Formula; Space group; Case; Method; Result
Y3NbO7; P-1; holes; r2SCAN + SOC; "thermopower at 300 K for a doping level of 1e+18 cm⁻³ 690 uV/K; thermopower at 300 K for a doping level of 1e+19 cm⁻³ 492 uV/K; thermopower at 300 K for a doping level of 1e+20 cm⁻³ 298 uV/K; thermopower at 300 K for a doping level of 1e+21 cm⁻³ 124 uV/K"
cesium lanthanum zinc telluride (CsLaZnTe3); Cmcm, orthorhombic; conduction-band electrons; HSE06 + SOC; "thermopower at 300 K for a doping level of 1e+18 cm⁻³ -496 uV/K; thermopower at 300 K for a doping level of 1e+19 cm⁻³ -302 uV/K; thermopower at 300 K for a doping level of 1e+20 cm⁻³ -127 uV/K"
ordered In0.5Ga1.5O3; Cm, monoclinic; holes in the valence band; HSE06 + SOC; "thermopower at 300 K for a doping level of 1e+18 cm⁻³ 701 uV/K; thermopower at 300 K for a doping level of 1e+19 cm⁻³ 503 uV/K; thermopower at 300 K for a doping level of 1e+20 cm⁻³ 304 uV/K; thermopower at 300 K for a doping level of 1e+21 cm⁻³ 106 uV/K"
gold tin phosphide (Au3SnP7); P21/m, monoclinic; holes in the valence band; HSE06 + SOC; "thermopower at 300 K for a doping level of 1e+18 cm⁻³ 470 uV/K; thermopower at 300 K for a doping level of 1e+19 cm⁻³ 277 uV/K; thermopower at 300 K for a doping level of 1e+20 cm⁻³ 118 uV/K; thermopower at 300 K for a doping level of 1e+21 cm⁻³ 23 uV/K"
wurtz-stannite Cu2ZnSiS4; -; conduction-band electrons; r2SCAN + SOC; "thermopower at 300 K for a doping level of 1e+18 cm⁻³ -326 uV/K; thermopower at 300 K for a doping level of 1e+19 cm⁻³ -148 uV/K; thermopower at 300 K for a doping level of 1e+20 cm⁻³ -62 uV/K; thermopower at 300 K for a doping level of 1e+21 cm⁻³ -49 uV/K"
barium zirconium oxide (Ba2Zr3O8); C2/m, monoclinic; conduction-band electrons; r2SCAN + SOC; "thermopower at 300 K for a doping level of 1e+18 cm⁻³ -584 uV/K; thermopower at 300 K for a doping level of 1e+19 cm⁻³ -386 uV/K; thermopower at 300 K for a doping level of 1e+20 cm⁻³ -194 uV/K; thermopower at 300 K for a doping level of 1e+21 cm⁻³ -75 uV/K"
sodium tin sulfide (Na4SnS4); P-421c, tetragonal; holes in the valence band; HSE06 + SOC; "thermopower at 300 K for a doping level of 1e+18 cm⁻³ 597 uV/K; thermopower at 300 K for a doping level of 1e+19 cm⁻³ 400 uV/K; thermopower at 300 K for a doping level of 1e+20 cm⁻³ 211 uV/K; thermopower at 300 K for a doping level of 1e+21 cm⁻³ 70 uV/K"
bismuth indium telluride (BiInTe); Pnma, orthorhombic; conduction-band electrons; HSE06 + SOC; "thermopower at 300 K for a doping level of 1e+18 cm⁻³ -366 uV/K; thermopower at 300 K for a doping level of 1e+19 cm⁻³ -188 uV/K; thermopower at 300 K for a doping level of 1e+20 cm⁻³ -77 uV/K; thermopower at 300 K for a doping level of 1e+21 cm⁻³ -30 uV/K"